First-principles data

Q: What does r2SCAN give for a random alloy of (Lu0.25Sc0.75)2Si2O7 (C2/m, No. 12)?
A: The mixing enthalpy ΔH_mix is 3.0 meV per atom, the regular solution parameter Ω is 0.087 eV per shared site, the crystallographic density D_x is 4.15 g/cm3 and the volume expansion relative to Vegard's rule is -0.1 %.